First-principles data

compound	space group	method	result
Zr2NiSi4SbTe	I4mm	r²SCAN	volume of the conventional unit cell 325.4 Å³; number of formula units Z 2; volume per atom 18.08 Å³
trigonal BiRu₂O₆	P-31m	r2SCAN+rVV10	volume of the conventional unit cell (Z = 1) 113.7 Å³
monoclinic Na₂TlFeO₄	P2/m	r2SCAN+U	volume of the conventional unit cell 96.56 Å³; number of atoms in the cell 8; volume per atom 12.07 Å³
Rb3VO4	I-42m	r²SCAN	volume of the conventional unit cell 336.2 Å³; number of atoms in the cell 16
tetragonal Na₂Mg₃Pb₂	P-42c	r²SCAN	volume of the conventional unit cell (Z = 4) 719.6 Å³
trirutile magnesium tantalate	-	HSE06+D3	volume of the conventional unit cell (18 atoms) 200.9 Å³; volume per atom 11.16 Å³
Hf2MoWO10	Cm	GGA-PBEsol	volume of the conventional unit cell 378.4 Å³; number of formula units Z 2
Pd4Se3S5	P3m1	HSE06+D3(BJ)	volume of the conventional unit cell 203.9 Å³; number of formula units Z 1; volume per atom 16.99 Å³
HfZrTi2O8	P-42m	r²SCAN	volume of the conventional unit cell 125.9 Å³; number of atoms in the cell 12; volume per atom 10.49 Å³
NaCl-type scandium antimonide	-	GGA-PBEsol	volume of the conventional unit cell 196.0 Å³; number of formula units Z 4; volume per atom 24.50 Å³
trigonal ErCu₂P₂	P-3m1	r²SCAN	volume of the conventional unit cell 82.40 Å³; number of atoms in the cell 5
gamma-TiCu	P4/nmm	EAM (force field)	volume of the conventional unit cell 59.39 Å³; number of atoms in the cell 4
monoclinic LaRuZn₂	C2/c	r²SCAN	volume of the conventional unit cell (16 atoms) 313.6 Å³
SrLa2SnO6	R-3	HSE	volume of the conventional unit cell (hexagonal axes, Z = 3) 470.6 Å³
rhombohedral ordered Sr₃Si₀.₅Ge₀.₅N₃	R3	GGA-PBEsol	volume of the conventional unit cell (hexagonal axes, 42 atoms) 767.4 Å³; volume per atom 18.27 Å³
NbWMo	Fmm2	PET-OMAD-S (machine-learned potential)	volume of the conventional unit cell (12 atoms) 193.3 Å³; volume per atom 16.11 Å³